DFT results

According to HSE06 hybrid DFT, LiCuSc2Se4 (Pm) has a calculated direct band gap of 2.05 eV and a calculated band-gap energy (incl. SOC) of 1.67 eV.
At the HSE06 hybrid DFT level, the (110) facet of zinc orthoborate (Zn3(BO3)2) (P-1) (top layer ZnO, then ZnO2, from the bulk band edges) shows a CBM depth below vacuum of 3.13 eV.
At the r2SCAN meta-GGA level, VCrAs2 (Pmc21) shows a visible light transmittance of a film 200 nm thick of 0.00 %, a plasmonic FOM (−Re ε/Im ε) at 555 nm of 0.00, a reflectance R at λ = 555 nm of 43 % and a 555 nm reflectivity contrast between light polarizations of 4 points.
At the HSE06 + spin-orbit coupling level, hole carriers in monoclinic indium monoselenide shows a max. power factor/τ (T = 300 K) of 8.2 ×10¹⁰ W/(m K² s), a max. power factor/τ (T = 600 K) of 25 ×10¹⁰ W/(m K² s) and a max. power factor/τ (T = 900 K) of 43 ×10¹⁰ W/(m K² s).
According to r2SCAN+rVV10, YAgBr4 (C2/m) has an average atomic basin volume of silver from Bader analysis of 20.3 Å^3, an average atomic basin volume of yttrium from Bader analysis of 14.7 Å^3 and an average atomic basin volume of bromine from Bader analysis of 36.4 Å^3.
According to HSE06 + spin-orbit coupling, hole carriers in KYTe2 (R-3m) has a Seebeck coefficient α for a doping density of 1e+18/cm³ at 300 K of 392 μV/K, a Seebeck coefficient α for a doping density of 1e+19/cm³ at 300 K of 205 μV/K, a Seebeck coefficient α for a doping density of 1e+20/cm³ at 300 K of 74 μV/K and a Seebeck coefficient α for a doping density of 1e+21/cm³ at 300 K of 23 μV/K.
At the r2SCAN + spin-orbit coupling level, Mg2TeS (R3m) shows an intrinsic electrical conductivity in the a direction divided by the relaxation time at 900 K of 5.3e-05 ×10¹⁸ per Ω m s and an intrinsic σ/τ along c at 900 K of 3.9e-05 ×10¹⁸ per Ω m s.
According to r2SCAN+rVV10, C4H12GaNO (P21/c) has an average N Bader charge of -0.66 e, an average H Bader charge of 0.03 e, an average Ga Bader charge of 1.50 e, an average C Bader charge of -0.08 e and an average O Bader charge of -0.83 e.
At the r2SCAN meta-GGA level, Zn2PtAg (P4/mmm) shows an E_f of -0.32 eV per atom.
At the r2SCAN+rVV10 level, amorphous Si oxynitride with 42% N (remark: a learned potential made the glass; the cells have voids) shows a harmonic specific heat at 100 K of 0.210 kJ/(kg K), a harmonic specific heat at 150 K of 0.361 kJ/(kg K), a harmonic specific heat at 200 K of 0.495 kJ/(kg K), a harmonic specific heat at 250 K of 0.612 kJ/(kg K), a harmonic specific heat at 300 K of 0.711 kJ/(kg K) and a harmonic specific heat at 400 K of 0.861 kJ/(kg K).
According to r2SCAN meta-GGA, a Ba substitutional on Eu in EuFe2Si2 (I4/mmm) (substituted fraction x = 1/5) (remark: doubtful) has a mean density of states in a window of roughly ±0.4 eV centred on EF of 1.303 states/eV per atom, a spin polarization near EF of 55.05 %, a net μ_spin per cell of 43.5 μB and a max. atomic spin moment ms of 6.731 μB.
According to r2SCAN meta-GGA, Hf2SnO6 (Pbcn) has an E_f of -3.13 eV per atom.
According to r2SCAN meta-GGA, a Cl substitutional on C in Ti3AlC (R-3m) (substituted fraction x = 1/7) has a mean density of states in a window of roughly ±0.4 eV centred on EF of 0.806 states/eV per atom.
According to HISS, Ba3Cu2O5 (Immm) has a calculated Eg of 0.00 eV.
At the DFT (PBEsol) level, TaNb6WC4 (P3m1) (at 4 GPa) shows a mean density of states in a window of roughly ±0.4 eV centred on EF of 0.445 states/eV per atom.
According to HSE06 hybrid DFT, Ba2FeF6 (I4/mmm) has a net spin moment of 0.44 Bohr magnetons per atom.
According to HSE06 + spin-orbit coupling, iridarsenite (iridium diarsenide) has an intrinsic Seebeck coefficient at 600 K of 645 μV/K and an intrinsic Seebeck coefficient at 900 K of 408 μV/K.
At the r2SCAN with HSE06 band edges level, a Cd antisite on the S site in CdBeS2 (Pna21) (4a position with (x, y, z) = (0.05, 0.6, 0.66)) (remark: further charges may be stable) shows a number of unpaired electrons per defect of charge +2 of 0.00, a number of unpaired electrons per defect of charge +1 of 1, a number of unpaired electrons per defect of charge 0 of 0.00 and a number of unpaired electrons per defect of charge -1 of 1.
According to r2SCAN meta-GGA, Y2Ni3Rh (R-3m) has a C11 of 202 GPa, a C12 of 113 GPa, a C13 of 101 GPa, a C33 of 207 GPa, a C44 of 48.3 GPa and a C14 of 11.9 GPa.
At the r2SCAN meta-GGA level, Pd5Se2 (C2/c) shows a ratio of the two largest principal plasma energies (smaller/larger) of 0.91, an α_sol (flat surface) of 41 %, a visible light transmittance of a film 10 nm thick of 32 %, a plasmonic FOM (−Re ε/Im ε) at 633 nm of 0.23, a reflectance R at λ = 633 nm of 53 % and a 633 nm reflectivity contrast between light polarizations of 10 points.
According to r2SCAN+rVV10, CdGaAsS (Pmn21) has a net spin moment of 0.00 Bohr magnetons per atom.
According to r2SCAN meta-GGA, La3Ni4Al7 (C2/m) has a ħω_p (intraband, unscreened) of 2.94 eV, a minimum principal-axis bare plasma energy ħω_p,min of 2.07 eV, an energy of the lowest plasmon mode of 14.11 eV, a plasmonic FOM (−Re ε/Im ε) at 633 nm of 0.31, a solar absorptivity of the opaque material of 38 % and a light transmittance τv of a 10 nm layer of 25 %.
At the r2SCAN meta-GGA level, SrMg2Cu (Cmcm) shows a wavelength at the reflectance minimum of 650 nm and a R at the reflectance dip of 54 %.
According to HSE06 hybrid DFT, a complex of interstitial Cu and a C substitutional on O in alpha-aluminum oxide (R-3c) (remark: C_O–Cu_i(+7) may not be converged; C_O–Cu_i(+5) can rearrange into a lower defect; C_O–Cu_i(+5) may not be converged; the host may rearrange around C_O–Cu_i(+5); the host may rearrange around C_O–Cu_i(+7); a level of C_O–Cu_i may be missing) has a (7+/5+) charge transition level above the VBM of 0.67 eV and a (7+/5+) charge transition level below the CBM of 7.44 eV.
At the r2SCAN meta-GGA level, Mn2Co4SiAs (P4/mmm) shows a max. atomic moment of 3.35 μB, a net magnetization of 1.42 T, a magnitude of the spin polarisation P at the Fermi energy of 100 % and an energy advantage of parallel spin alignment over the best alternative arrangement of 207 meV per magnetic atom.
According to r2SCAN meta-GGA, BaGaF6 (R-3m) has a Ba 5p electron count per atom (filled states) of 5.9, an occupied Ba 5p band centre relative to EF of -8.07 eV, a Ga 4s electron count per atom (filled states) of 0.4, an occupied Ga 4s band centre relative to EF of -4.61 eV, a Ga 4p electron count per atom (filled states) of 0.5 and an occupied Ga 4p band centre relative to EF of -2.79 eV.
At the r2SCAN+U level, LiInWF6 (C2/c) shows a Nv at 300 K of 6.2e+20 per cm³, an energy separation to the next valence band of the same spin of 0.00 eV and an energy offset to the valence-band maximum of the other spin channel of 0.82 eV.
According to r2SCAN+rVV10 shifted to the HSE06 gap, C7H7N3O2 (Pc) has a calculated absorption onset energy minus bandgap of 0.01 eV, a direct-transition absorption onset at α = 10 × 10⁴ cm⁻¹ of 2.17 eV and an absorption coefficient at 589 nm from direct transitions of 0.00 per μm.
According to HSE06 hybrid DFT, an As substitutional on Se in LiGeSe2 (P-1) (2i position, fractional coordinates 0.29, 0.78, 0.4) (remark: further charges may be stable) has a (0/−) charge transition level above the VBM of 0.84 eV and a (0/−) charge transition level below the CBM of 1.22 eV.
At the r2SCAN meta-GGA level, WNi3Pd2 (Cmmm) shows an intraband plasma frequency of 3.10 eV, an RMS Fermi velocity of 2.95 ×10⁵ m/s, a ρ0 × λ of 18.2 ×10⁻¹⁶ Ω m², a lowest plasma frequency ωp of 2.77 eV, an ωp,max of 3.27 eV and a ρλ product along the best axis of 16.0 ×10⁻¹⁶ Ω m².
At the optPBE-vdW level, the (110) surface of FeCoNi (P4/mmm) (6.9 Å film) shows a mean density of states in a window of roughly ±0.2 eV centred on EF of 1.212 states/eV per atom, a spin polarization near EF of -70.70 % and a max. atomic spin moment ms of 2.889 μB.
At the HSE06 hybrid DFT level, MgBr2·6H2O (C2/m) shows a calculated direct band gap of 5.64 eV and a calculated band-gap energy (incl. SOC) of 5.56 eV.